DFT results

At the PET-OMAD, Reuss's bound at 300 K (on a structure that the potential relaxed and DFT didn't) level, SrPdAg (space group Imm2) shows a Reuss bulk modulus at 300 K from a machine-learning interatomic potential of 51 GPa.

As measured, HgTe (phase not stated) has a band gap of 0.0 eV (zero-gap material). According to r2SCAN meta-GGA, HgTe (space group P3221) (remark: doubtful) has a calculated band gap of 0.89 eV.

Experiment gives unstrained CdS (β, zincblende, F-43m) a band gap of 2.5 eV. At the DFT (PBEsol) level, cubic cadmium sulfide (space group F-43m, No. 216) (-2.25% (111) biaxial strain, out-of-plane dimension fixed) shows a calculated band gap of 1.02 eV.

According to DFT (PBEsol), CaNi2Si2 (space group I4/mmm) has a C33 of 185.0 GPa, a C44 of 67.89 GPa, a Poisson's ratio (Voigt–Reuss–Hill average) of 0.284, an isotropic aggregate VP of 6.368 km s⁻¹, a transverse acoustic velocity vT in polycrystalline form of 3.500 km s⁻¹ and a Debye temperature from elastic constants of 471.7 K.

At the vdW-DF-C09 level, the (100) surface plane of AlF5Fe (space group Immm, No. 71) (d_slab = 3.6 Å) shows a largest local spin magnetic moment μ_spin of 3.655 μB.

According to DFT (PBEsol), the (110) surface of Cu2InAl3 (space group Fmm2) (4.3 Å film) has a vacuum work function of 4.52 eV.

According to HSE06 hybrid DFT, Sr2AlAsO6 (space group Fm-3m) has a calculated band gap of 3.45 eV.

According to DFT (PBEsol), Heusler LuNi2Sn (space group Fm-3m) has a bulk elastic modulus of 134 GPa.